Computed values

monoclinic Cs₃La₂ScS₆ (Cm, #8)
functional: WC
mixing energy relative to CsScS₂ and CsLaS₂ in the R3m structure: 21.53 meV/atom